Calculated properties

| Compound | Symmetry | Method | Result |
|---|---|---|---|
| elemental tin | Pm-3m | hybrid DFT (HSE06) | unit cell volume 28.40 Å³; number of atoms in the cell 1 |
| magnesium germanium nitride | R3m | vdW-DF-cx | volume of the conventional unit cell (hexagonal axes) 149.0 Å³; number of atoms in the cell 12 |